According to r²SCAN, the (010) surface of EuMo6S8 (P-1) (ending in Eu over S) has a work function φ of 2.60 eV.